DFT results

Compound  Space group  Method  Remark  Result
TlNi3O6  C2/m  r2SCAN+U  -  magnetic moment per formula unit 3.0 μB
LaMo6Te8  R-3  DFT (r2SCAN)  -  net moment per formula unit 0.00 μB
Lu₂Ni₈Be₉  R3̄m  DFT (r2SCAN)  -  total magnetic moment 0.00 μB/formula unit
Fe3RuGa2  P1  hybrid DFT (HSE06)  another spin order may be lower  net moment per formula unit 9.50 μB
BaCrNiAs₂  I4̄m2  r2SCAN+rVV10  doubtful  total magnetization 2.0 μB per formula unit
TaMoS4  Cm  r2SCAN+rVV10  -  net magnetic moment 0.00 μB per formula unit
Y₂VO₄(AsO₄)  I4̄m2  r2SCAN+U  -  net magnetic moment 0.00 μB/formula unit
Ba₂TaRuO₆  P4/mmm  rev-vdW-DF2  another spin order may be lower  total magnetization 0.81 μB per formula unit